Simulation summary

Zn2Si2AsP3 (C2, monoclinic) / DFT-r2SCAN / main component V_zz of the EFG tensor at Zn 1.64 ×10²¹ V/m² / electric field gradient asymmetry η at the zinc nucleus 0.18 / magnitude of the Zn quadrupole coupling constant 4.83 MHz / highest zero-field quadrupole resonance frequency of the Zn nuclei 1.44 MHz / main component V_zz of the EFG tensor at Si -0.175 ×10²¹ V/m² / electric field gradient asymmetry η at the silicon nucleus 0.99